Calculated properties

triclinic RbAcSn<sub>2</sub>Cl<sub>8</sub> (P-1) was studied in r2SCAN+rVV10, where its normalized first moment of the occupied Sn 5s projected density of states about the VBM equals -4.18 eV, its Sn 5p orbital occupancy per atom equals 1.5, its Cl 3p orbital occupancy per atom equals 5.4 and its normalized first moment of the occupied Cl 3p projected density of states about the VBM equals -2.12 eV. tetragonal Tl<sub>4</sub>HgI<sub>6</sub> (P4/mnc) was studied in r2SCAN+rVV10, where its normalized first moment of the occupied I 5p projected density of states about the VBM equals -1.57 eV. Within r2SCAN+U+rVV10, monoclinic CsTlCoCl<sub>4</sub> (P2<sub>1</sub>/m) is found to have a normalized first moment of the occupied Co 3d projected density of states about the VBM of -3.03 eV, a Cl 3p orbital occupancy per atom of 5.6 and a normalized first moment of the occupied Cl 3p projected density of states about the VBM of -1.99 eV. Within r2SCAN+rVV10, Cs2CeCu2Se4 (#12) is found to have a normalized first moment of the occupied Cu 3d projected density of states about the VBM of -1.97 eV, a Se 4p orbital occupancy per atom of 4.8 and a normalized first moment of the occupied Se 4p projected density of states about the VBM of -2.77 eV. Within r2SCAN+rVV10, trigonal Lu<sub>2</sub>CBr<sub>2</sub> (P-3m1) is found to have a normalized first moment of the occupied Br 4p projected density of states about the VBM of -3.39 eV. monoclinic LaCuTeSe (P2<sub>1</sub>/c) was studied in r2SCAN+rVV10, where its normalized first moment of the occupied Te 5s projected density of states about the VBM equals -11.41 eV, its Te 5p orbital occupancy per atom equals 4.6, its normalized first moment of the occupied Te 5p projected density of states about the VBM equals -2.96 eV, its Se 4p orbital occupancy per atom equals 4.6 and its normalized first moment of the occupied Se 4p projected density of states about the VBM equals -3.13 eV. Within r2SCAN+rVV10, monoclinic RbCdNpTe<sub>3</sub> (P2<sub>1</sub>/m) is found to have a normalized first moment of the occupied Np 5f projected density of states about the VBM of -0.73 eV, a Te 5s orbital occupancy per atom of 1.8, a normalized first moment of the occupied Te 5s projected density of states about the VBM of -10.97 eV, a Te 5p orbital occupancy per atom of 4.8 and a normalized first moment of the occupied Te 5p projected density of states about the VBM of -2.37 eV. orthorhombic TlFeI<sub>3</sub> (Pnma) was studied in r2SCAN+U+rVV10, where its normalized first moment of the occupied I 5p projected density of states about the VBM equals -1.86 eV. monoclinic Hg<sub>2</sub>As<sub>3</sub>Cl (C2/c) was studied in r2SCAN+rVV10, where its normalized first moment of the occupied Cl 3p projected density of states about the VBM equals -1.98 eV. monoclinic CsNpI<sub>4</sub> (C2/c) was studied in r2SCAN+U, where its normalized first moment of the occupied I 5p projected density of states about the VBM equals -1.68 eV. Within r2SCAN+rVV10, orthorhombic K<sub>3</sub>InBi<sub>2</sub> (Ibam) is found to have a normalized first moment of the occupied Bi 6s projected density of states about the VBM of -9.84 eV, a Bi 6p orbital occupancy per atom of 4.1 and a normalized first moment of the occupied Bi 6p projected density of states about the VBM of -0.94 eV. Tl2AgCaBr5 (Cmc21) was studied in r2SCAN+rVV10, where its normalized first moment of the occupied Br 4p projected density of states about the VBM equals -2.13 eV. Within r2SCAN+rVV10, orthorhombic K<sub>2</sub>SnHBr<sub>5</sub> (Cmc2<sub>1</sub>) is found to have a normalized first moment of the occupied H 1s projected density of states about the VBM of -6.44 eV, a Br 4p orbital occupancy per atom of 5.5 and a normalized first moment of the occupied Br 4p projected density of states about the VBM of -2.34 eV. Within r2SCAN meta-GGA, AgAsSe2 (R-3m) is found to have a normalized first moment of the occupied Se 4p projected density of states about the VBM of -3.41 eV. monoclinic MnGa<sub>2</sub>Se<sub>2</sub>S<sub>2</sub> (C2) was studied in r2SCAN meta-GGA, where its normalized first moment of the occupied Se 4p projected density of states about the VBM equals -2.21 eV, its S 3p orbital occupancy per atom equals 4.7 and its normalized first moment of the occupied S 3p projected density of states about the VBM equals -2.64 eV. Within r2SCAN+U+rVV10, monoclinic Tl<sub>2</sub>BaMnBr<sub>6</sub> (P2<sub>1</sub>/c) is found to have a normalized first moment of the occupied Mn 3d projected density of states about the VBM of -3.10 eV, a Br 4p orbital occupancy per atom of 5.6 and a normalized first moment of the occupied Br 4p projected density of states about the VBM of -1.58 eV. monoclinic Be<sub>2</sub>Ge<sub>2</sub>AsP<sub>3</sub> (C2) was studied in r2SCAN meta-GGA, where its normalized first moment of the occupied As 4p projected density of states about the VBM equals -3.10 eV, its P 3p orbital occupancy per atom equals 3.6 and its normalized first moment of the occupied P 3p projected density of states about the VBM equals -3.41 eV. Within r2SCAN meta-GGA, monoclinic FeGa<sub>2</sub>Se<sub>2</sub>S<sub>2</sub> (C2) is found to have a normalized first moment of the occupied Se 4p projected density of states about the VBM of -3.12 eV, a S 3p orbital occupancy per atom of 4.7 and a normalized first moment of the occupied S 3p projected density of states about the VBM of -3.58 eV. Within r2SCAN+rVV10, monoclinic Pb<sub>4</sub>SeCl<sub>6</sub> (Cm) is found to have a normalized first moment of the occupied Cl 3p projected density of states about the VBM of -2.64 eV. Within r2SCAN meta-GGA, orthorhombic Ag<sub>5</sub>SbSe<sub>4</sub> (Cmc2<sub>1</sub>) is found to have a normalized first moment of the occupied Se 4p projected density of states about the VBM of -3.18 eV. ZnAlCrS4 (Imma) was studied in r2SCAN meta-GGA, where its normalized first moment of the occupied S 3p projected density of states about the VBM equals -2.72 eV. monoclinic CsAg<sub>2</sub>Sc<sub>3</sub>Se<sub>6</sub> (C2/m) was studied in r2SCAN+rVV10, where its normalized first moment of the occupied Se 4p projected density of states about the VBM equals -2.38 eV. orthorhombic BaCu<sub>2</sub>ZrSe<sub>4</sub> (I222) was studied in r2SCAN+rVV10, where its normalized first moment of the occupied Se 4p projected density of states about the VBM equals -3.08 eV. Within r2SCAN+rVV10, TlSmP2Se6 (P21) is found to have a normalized first moment of the occupied Se 4p projected density of states about the VBM of -2.51 eV. Within r2SCAN+rVV10, Rb2KGdCl6 (Fm-3m) is found to have a normalized first moment of the occupied Gd 4f projected density of states about the VBM of -2.47 eV, a Cl 3p orbital occupancy per atom of 5.6 and a normalized first moment of the occupied Cl 3p projected density of states about the VBM of -0.85 eV.